{"compound": "In3PAsSb", "space_group": "Imm2", "method": "PET-OMAD-S (machine-learned potential)", "bulk elastic modulus [GPa]": 52}